Simulation summary

With DFT-r2SCAN, we obtain for cubic Cd4TeS3 in No. 215 (remark: doubtful: it includes the strain energy of another functional's geometry) an alloy formation enthalpy from the F-43m parent compounds CdTe and CdS of 31.42 meV/atom.